DFT results

Q: What does r²SCAN give for the Ti-Cr-Bi compound Ti4CrBi2 (I4/mcm, tetragonal)?
A: The cell volume per atom is 20 Å³/atom.

Q: What does PET-OMat-S (machine-learned potential) give for the Co-Ag-Ti compound Co4AgTi5 (P4/mmm, tetragonal)?
A: The cell volume per atom is 14 Å³/atom.

Task: estimate the r²SCAN result for the Mn-Pd-Bi compound Mn3Pd12Bi (P4/mmm, tetragonal).
Answer: cell volume per atom 15 Å³/atom

Q: What does r²SCAN+U give for the iron oxide Fe11O16 (R-3m, rhombohedral)?
A: The cell volume per atom is 11 Å³/atom.

Q: What does rVV10 give for the indium telluride In3Te4 (R-3m, rhombohedral) (+1% (0001) biaxial strain)?
A: The cell volume per atom is 33 Å³/atom.

Q: What does MS-PBEl give for RbBrF (I4/mmm, tetragonal)?
A: The cell volume per atom is 30 Å³/atom.

Q: What does GGA-PBEsol give for the yttrium lutetium zirconium phosphide YLu3Zr2P6 (Amm2, orthorhombic) (remark: doubtful: it relaxed to a cell whose proportions differ from the given one's by over 8%)?
A: The cell volume per atom is 20 Å³/atom.

Q: What does r²SCAN give for the Hf-Pt-Sn compound Hf2Pt9Sn (P4/mmm, tetragonal)?
A: The cell volume per atom is 16 Å³/atom.